First-principles data

1. AgInSeS (Cc), Sr on Ag's site, in the growth that favours it most: r2SCAN+rVV10 with HSE06 band edges defect formation energy at mid-gap 1.06 eV